Zn4B6O12Se in I-43m
functional: r²SCAN
remark: signs depend on the cell's orientation
piezoelectric stress constant (e$_{14}$): -0.04 C/m²